formula & space group & system & method & result \\
\hline
Y3Cu2AuTe6 & P31m & temperature: 300 & DFT (r2SCAN) & lattice contribution to the thermal conductivity at 300 K, maximized over direction (Boltzmann equation, r2SCAN functional) 1.07 W/(m·K); κL (avg., isotopically pure, 300 K, r2SCAN-BTE) 1.01 W/(m·K); fractional four-phonon contribution to the inverse lifetime of heat-carrying phonons at 300 K from Boltzmann transport theory at the r2SCAN level 17.3 %; phonon mean free path at 50% cumulative lattice thermal conductivity at 300 K (BTE, r2SCAN) 60.1 nm; κph,a (300 K, r2SCAN BTE) 1.07 W/(m·K); b-axis lattice thermal conductivity at 300 K from the Boltzmann transport equation with r2SCAN 1.07 W/(m·K) \\
GaAgK2As2 & Ibam, #72 & temperature: 300 & r²SCAN+rVV10 & lattice contribution to the thermal conductivity at 300 K, maximized over direction (Boltzmann equation, r2SCAN functional) 1.05 W/(m·K); κL (avg., isotopically pure, 300 K, r2SCAN-BTE) 0.85 W/(m·K); fractional four-phonon contribution to the inverse lifetime of heat-carrying phonons at 300 K from Boltzmann transport theory at the r2SCAN level 12.0 %; phonon mean free path at 50% cumulative lattice thermal conductivity at 300 K (BTE, r2SCAN) 20.2 nm; κph,a (300 K, r2SCAN BTE) 0.76 W/(m·K); b-axis lattice thermal conductivity at 300 K from the Boltzmann transport equation with r2SCAN 0.73 W/(m·K) \\
Rb2NaTlZn6O8 & P21 & temperature: 300 & DFT (r2SCAN) & lattice contribution to the thermal conductivity at 300 K, maximized over direction (Boltzmann equation, r2SCAN functional) 1.52 W/(m·K); κL (avg., isotopically pure, 300 K, r2SCAN-BTE) 1.22 W/(m·K); fractional four-phonon contribution to the inverse lifetime of heat-carrying phonons at 300 K from Boltzmann transport theory at the r2SCAN level 9.4 %; phonon mean free path at 50% cumulative lattice thermal conductivity at 300 K (BTE, r2SCAN) 14.1 nm; κph,a (300 K, r2SCAN BTE) 0.96 W/(m·K); b-axis lattice thermal conductivity at 300 K from the Boltzmann transport equation with r2SCAN 1.20 W/(m·K) \\
GaZnON & Pmc21, #26 & - & DFT (r2SCAN) & lattice contribution to the thermal conductivity at 300 K, maximized over direction (Boltzmann equation, r2SCAN functional) 43.30 W/(m·K) \\
NaCs2As3O9 & P213, #198 & temperature: 300 & DFT (r2SCAN) & lattice contribution to the thermal conductivity at 300 K, maximized over direction (Boltzmann equation, r2SCAN functional) 0.38 W/(m·K); κL (avg., isotopically pure, 300 K, r2SCAN-BTE) 0.38 W/(m·K); fractional four-phonon contribution to the inverse lifetime of heat-carrying phonons at 300 K from Boltzmann transport theory at the r2SCAN level 12.0 %; phonon mean free path at 50% cumulative lattice thermal conductivity at 300 K (BTE, r2SCAN) 16.8 nm; κph,a (300 K, r2SCAN BTE) 0.38 W/(m·K); b-axis lattice thermal conductivity at 300 K from the Boltzmann transport equation with r2SCAN 0.38 W/(m·K) \\
CuPt-ordered GaAlAs2 & R3m & - & DFT (r2SCAN) & lattice contribution to the thermal conductivity at 300 K, maximized over direction (Boltzmann equation, r2SCAN functional) 46.25 W/(m·K); lattice thermal conductivity enhancement on isotopic purification at 300 K (r2SCAN) 2.0 % \\
W6BeO12 & R3, #146 & temperature: 300 & DFT (r2SCAN) & lattice contribution to the thermal conductivity at 300 K, maximized over direction (Boltzmann equation, r2SCAN functional) 19.46 W/(m·K); κL (avg., isotopically pure, 300 K, r2SCAN-BTE) 17.82 W/(m·K); fractional four-phonon contribution to the inverse lifetime of heat-carrying phonons at 300 K from Boltzmann transport theory at the r2SCAN level 2.2 %; phonon mean free path at 50% cumulative lattice thermal conductivity at 300 K (BTE, r2SCAN) 268.2 nm; κph,a (300 K, r2SCAN BTE) 16.86 W/(m·K); b-axis lattice thermal conductivity at 300 K from the Boltzmann transport equation with r2SCAN 16.86 W/(m·K) \\
ZrRa2Si2O8 & P4bm, #100 & temperature: 300 & DFT (r2SCAN) & lattice contribution to the thermal conductivity at 300 K, maximized over direction (Boltzmann equation, r2SCAN functional) 1.24 W/(m·K); κL (avg., isotopically pure, 300 K, r2SCAN-BTE) 1.03 W/(m·K); fractional four-phonon contribution to the inverse lifetime of heat-carrying phonons at 300 K from Boltzmann transport theory at the r2SCAN level 20.8 %; phonon mean free path at 50% cumulative lattice thermal conductivity at 300 K (BTE, r2SCAN) 1.3 nm; κph,a (300 K, r2SCAN BTE) 1.24 W/(m·K); b-axis lattice thermal conductivity at 300 K from the Boltzmann transport equation with r2SCAN 1.24 W/(m·K) \\
Ba4Ca2NdAgHf8O24 & Pm & - & DFT (r2SCAN) & lattice contribution to the thermal conductivity at 300 K, maximized over direction (Boltzmann equation, r2SCAN functional) 1.81 W/(m·K) \\
Cs3SrSiS4Br & P21/c & temperature: 300 & DFT (r2SCAN) & lattice contribution to the thermal conductivity at 300 K, maximized over direction (Boltzmann equation, r2SCAN functional) 0.26 W/(m·K); κL (avg., isotopically pure, 300 K, r2SCAN-BTE) 0.23 W/(m·K); fractional four-phonon contribution to the inverse lifetime of heat-carrying phonons at 300 K from Boltzmann transport theory at the r2SCAN level 23.2 %; phonon mean free path at 50% cumulative lattice thermal conductivity at 300 K (BTE, r2SCAN) 1.6 nm; κph,a (300 K, r2SCAN BTE) 0.17 W/(m·K); b-axis lattice thermal conductivity at 300 K from the Boltzmann transport equation with r2SCAN 0.24 W/(m·K) \\
WTaAgO6 & Pna21, #33 & temperature: 300 & DFT (r2SCAN) & lattice contribution to the thermal conductivity at 300 K, maximized over direction (Boltzmann equation, r2SCAN functional) 1.57 W/(m·K); κL (avg., isotopically pure, 300 K, r2SCAN-BTE) 1.51 W/(m·K); fractional four-phonon contribution to the inverse lifetime of heat-carrying phonons at 300 K from Boltzmann transport theory at the r2SCAN level 19.5 %; phonon mean free path at 50% cumulative lattice thermal conductivity at 300 K (BTE, r2SCAN) 3.1 nm; κph,a (300 K, r2SCAN BTE) 1.57 W/(m·K); b-axis lattice thermal conductivity at 300 K from the Boltzmann transport equation with r2SCAN 1.39 W/(m·K) \\
GaBi2AsTe6 & R-3, #148 & - & r²SCAN+rVV10 & lattice contribution to the thermal conductivity at 300 K, maximized over direction (Boltzmann equation, r2SCAN functional) 1.80 W/(m·K) \\
ordered Mg0.4Cd0.6Te0.2S0.8 & I-4m2, #119 & - & DFT (r2SCAN) & lattice contribution to the thermal conductivity at 300 K, maximized over direction (Boltzmann equation, r2SCAN functional) 5.49 W/(m·K) \\